Calculated properties

Compound & Space group & Case & Theory & Remark & Result \\
\hline
Al$_{4}$CuAg$_{2}$Ir & P3m1 & - & rev-vdW-DF2 & - & electronic density of states near the Fermi level (within about 0.4 eV) 0.248 states/eV per atom \\
CaFeInO4 & Cmcm & - & r2SCAN+U shifted to the HSE06 gap & - & optical absorption edge at 1 μm⁻¹ (direct transitions only) 3.32 eV; calculated absorption threshold measured from the band-gap energy 0.18 eV; optical absorption edge at 10 μm⁻¹ (direct transitions only) 4.42 eV; absorption coefficient at 589 nm from direct transitions 0.00 per μm; ideal PCE at 0.5 μm absorber thickness (direct transitions only) 2.2 % \\
TiTaFeCo & F-43m & - & mBEEF & - & electronic density of states near the Fermi level (within about 0.2 eV) 0.614 states/eV per atom; average Fermi velocity 3.507 10⁵ m/s; spin polarisation near the Fermi level 54.55 %; maximum atom-resolved spin moment 1.410 Bohr magnetons \\
NaLiCdBr4 & Imma & Li migration by the vacancy mechanism, charge: 1, path: the easiest that leads in all three directions & r2SCAN+rVV10 on a learned potential's paths & - & 3D migration barrier 0.43 eV \\
Mo$_{5}$W$_{7}$ & Cmmm & vanadium dopant on a tungsten site (site 2 of 3), substituted fraction x = 1/14 & r2SCAN+D3(BJ) & - & energy of substitution -0.5 eV \\
RbZn$_{2}$HP$_{2}$O$_{8}$ & P-1 & $\mathrm{In_{Zn}}$ center, 2i site at (0.31, 0.39, 0.89) & r2SCAN with HSE06 band edges & - & (-1/+1) transition level above the valence band 4.01 eV; (-1/+1) transition level below the conduction band 1.94 eV \\
α-quartz SiO$_{2}$ & - & $\mathrm{As_{Si}}$ center & r2SCAN with HSE06 band edges & - & number of unpaired electrons (q = +1) 0.00; number of unpaired electrons (q = 0) 1; number of unpaired electrons (q = -1) 0.00 \\
Sn$_{2}$GaPd$_{4}$Ca & R-3m & - & r²SCAN & metallic, and in good metals electrons carry most of the heat & ratio of bulk to shear moduli (K/G) 3.00; longitudinal wave velocity 3.59 km/s; transverse sound velocity 1.73 km/s; mean sound speed 1.94 km/s; Debye temp. 217 K; amorphous limit of the lattice thermal conductivity 0.55 W/m·K \\
Pt$_{2}$CoFe$_{3}$ & P2/m & under biaxial strain of -2.4% in the (010) plane & TM & - & calculated bandgap 0.0 eV \\
Y6Ga2O & Fm-3m & - & GGA-PBEsol & - & VRH Poisson's ratio 0.268; v$_{L}$ (polycrystal) 4.603 km/s; v$_{t}$ (polycrystal) 2.590 km/s; Debye temperature (elastic) 302.2 K \\
Hf$_{2}$Y$_{2}$O$_{5}$S$_{2}$ & I4/mmm & - & r²SCAN & - & pressure coefficient of the highest-frequency mode 7.6 cm-1/GPa; mode Grüneisen parameter of the highest-frequency phonon 1.24; lowest mode Grüneisen constant from 50 cm-1 upwards -2.63; modulus of volume elasticity 142 GPa \\
PtIr$_{3}$Ge$_{4}$ & Pm & - & r²SCAN & - & heat of formation -0.4 eV per atom \\
IrRhMnZr & F-43m & - & r²SCAN & - & DOS at the Fermi level (SOC included) 0.26 per eV per atom; E$_{coh}$ (SOC) 5.87 eV per atom \\
Ag$_{2}$SiS$_{3}$ & Cmc2$_{1}$ & - & GGA-PBEsol & - & lowest zone-center optical phonon frequency (negative if imaginary) 30.59 cm-1; mean high-frequency relative permittivity 7.496; long-wavelength refractive index n$_{∞}$ averaged over polarisation directions 2.738 \\
MgZnTe2 & R3m & +0.75% biaxial strain in the (0001) plane & HSE & - & calculated smallest valence-to-conduction band gap at the same k-point 2.213 eV \\
Bi$_{3}$Y$_{8}$Te$_{4}$Se & R-3m & - & r2SCAN+rVV10 & - & V/N 29 Å³ per atom \\
TiAlLiO$_{4}$ & Imma & - & r²SCAN & - & B$_{0}$ 153 GPa \\
PtLa$_{2}$O$_{4}$ & Cmce & - & HSE06 with spin–orbit coupling & - & thermopower S (undoped, T = 900 K) -509 uV/K \\
Rh$_{3}$Ti$_{2}$ (001) & I4/mmm & film thickness 7.5 Å & HSE12 & - & work function φ 4.1 eV \\
AcHfN2 & R-3m & - & r²SCAN & - & crystal density 11.83 g/cm³; cohesive energy of the solid 6.42 eV per atom; density of states at the Fermi level 0.261 per eV per atom \\
Bi$_{2}$KCl$_{8}$ & Cmmm & - & r2SCAN+rVV10 & - & optical reflectivity R at 450 nm 15 %; optical reflectivity R at 550 nm 11 %; optical reflectivity R at 633 nm 10 %; optical reflectivity R at 650 nm 10 % \\
La$_{10}$Si$_{8}$O$_{3}$ & P6/mmm & - & r²SCAN & - & electric field gradient V$_{zz}$ at O -6.52 ×10²¹ V/m²; EFG asymmetry parameter η at the O site 0.06; magnitude of e²qQ/h at the O site 4.04 MHz; frequency of the uppermost O NQR line 1.21 MHz \\
RuZr$_{2}$Y & Immm & - & r²SCAN & - & Y 4d projected DOS at the Fermi level (states/eV per Y atom) 0.33; Zr 4d projected DOS at the Fermi level (states/eV per Zr atom) 0.78; Ru 4d projected DOS at the Fermi level (states/eV per Ru atom) 0.25 \\
AuHfLi & P4/nmm & - & r²SCAN & - & optical reflectivity R at 450 nm 60 %; optical reflectivity R at 550 nm 51 %; optical reflectivity R at 633 nm 52 %; optical reflectivity R at 650 nm 52 % \\
Zn$_{11}$Cs$_{8}$GeS$_{16}$ & P1 & - & HSE & - & calculated E$_{g}$^SOC 2.85 eV \\
SnSrNa$_{2}$Br$_{6}$ & R3 & - & r2SCAN+SOC & - & heat of formation -1.8 eV per atom \\
Zn$_{4}$BeSeTe$_{4}$ & Imm2 & under biaxial strain of +1.5% in the (100) plane & r²SCAN & - & elastic strain energy 3.978 meV/atom; mean biaxial stress (tension positive) 1.599 GPa \\
Cu$_{4}$Zr$_{3}$Hf & Cm & - & r²SCAN & - & electric field gradient V$_{zz}$ at Hf -12.9 ×10²¹ V/m²; EFG asymmetry parameter η at the Hf site 0.20; magnitude of e²qQ/h at the Hf site 1051 MHz; frequency of the uppermost Hf NQR line 224 MHz \\
SnZrTe$_{2}$S$_{2}$ & - & two-dimensional crystal & r2SCAN+rVV10 & doubtful: it includes the strain energy of another functional's geometry & mixing enthalpy ΔH$_{mix}$ with respect to ZrSnTe$_{4}$ and ZrSnS$_{4}$ in the same 2D structure 53.09 meV/atom \\
orthorhombic InGaN$_{2}$(110) [wurtzite (10-10)]/hexagonal WSe$_{2}$(0001) heterojunction, lattice match 2 & - & - & r2SCAN+rVV10 with HSE06 band edges & - & valence-band edge of InGaN$_{2}$ above that of WSe$_{2}$ -0.387 eV; conduction-band edge of InGaN$_{2}$ above that of WSe$_{2}$ -0.208 eV \\
Cr2SeS2 & Immm & - & HSE & - & clamped-ion dielectric permittivity ε(∞) 10.7; RI 3.27; birefringence 0.233; reflectivity below the band gap 0.282; high-frequency polarizability α$_{∞}$ 17.3 Å³ per formula unit \\
NiCs$_{3}$H$_{5}$ & P4/mbm & - & HSE & - & calculated lowest direct bandgap 3.33 eV; calculated E$_{g}$^SOC 3.11 eV \\